Li2MgIr in P-43m, 193Ir Mössbauer spectrum
functional: r²SCAN
δ_IS (Ir, rel. to Ir metal): 0.94 mm/s

LaCuMgSe3 in No. 11
functional: r²SCAN
energy separation between the two highest valence bands: 0.18 eV

BaIn3Ge2 in No. 12
functional: r²SCAN
real part of the relative permittivity at 633 nm: 1.5
optical dielectric constant (imaginary part, 633 nm): 30

Ti5WIr4 in No. 123
functional: r²SCAN
real part of the relative permittivity at 633 nm: 3.1
optical dielectric constant (imaginary part, 633 nm): 23